formula, symmetry, functional, formation energy relative to the convex hull [meV per atom], crystal binding energy relative to isolated atoms [eV/atom], crystal density [g cm⁻³], heat of formation with spin-orbit effects included [eV/atom]
Rb2SnSe2S, P-1, r²SCAN+rVV10, 0.0, 3.35, 3.84, -1.083